Calculated properties

Calculations on KNa2Hg4 [I4/mmm] with DFT-r2SCAN yield a plasma frequency of 4.45 eV, a vF,rms of 7.61 ×10⁵ m/s, a ρλ of 20.1 ×10⁻¹⁶ Ω m², a smallest intraband plasma frequency of 3.35 eV, a Drude plasma energy (maximum over directions) of 4.90 eV and a ρλ along the most favorable axis of 17.0 ×10⁻¹⁶ Ω m².